Computed values

HSE06 predicts that Sr3ZnIn2 in P4/mmm has a unit cell volume of 197.4 Å³ and a number of atoms in the cell of 6.
PET-OMAD-S (machine-learned potential) predicts that GaAlIn2N4 in Pc has a unit cell volume of 208.1 Å³, a number of formula units Z of 2 and a volume per atom of 13.01 Å³.
r2SCAN+rVV10 gives TlOCl in Pmmn a unit cell volume of 125.3 Å³ and a number of formula units Z of 2.
r2SCAN+rVV10 gives BaSrMg2S4 in Cm a unit cell volume (16 atoms) of 397.3 Å³.